HgAl2Se2Te2 (#5)
functional: r2SCAN+rVV10
unit cell volume: 405.0 Å³
number of atoms in the cell: 14

Ba4SnC3 (#11)
functional: r²SCAN
unit cell volume: 483.8 Å³
number of formula units Z: 2